With r2SCAN meta-GGA, we obtain for Zr3NbO (Pm-3m) a work of adhesion to Mg(0001) by r2SCAN of 2.43 J/m² and a wetting ratio with Mg(0001) by r2SCAN of 1.99.